Simulation summary

Q: What does r2SCAN meta-GGA give for Y₂Pt₄In₃ (space group P3̄m1, #164)?
A: The ρ is 11.71 g cm⁻³, the mean nearest-neighbour distance is 2.768 Å, the length of lattice vector a is 4.660 Å, the c-axis lattice parameter is 9.818 Å and the first-shell ⟨d⟩ at the Pt site is 2.954 Å.

Q: What does r²SCAN with spin–orbit coupling give for TaNiB₂ (space group Pnma, #62) (remark: The undoped crystal's own electrons and holes change the coefficient by 10 μV/K or more up to 10²¹ per cm³ at 300 K, up to 10²¹ at 600 K and up to 10²¹ at 900 K, and the second set's often at heavier doping and lower temperature too. Those values hang on the overlap, and on giving electrons and holes the same relaxation time. r2SCAN can close a real gap. HSE06 gives these bands no gap)?
A: The thermopower of the undoped material at room temperature assuming DOS-proportional scattering is -6 μV/K, the thermopower of the undoped material at 600 K assuming DOS-proportional scattering is -9 μV/K and the thermopower of the undoped material at 900 K assuming DOS-proportional scattering is -9 μV/K.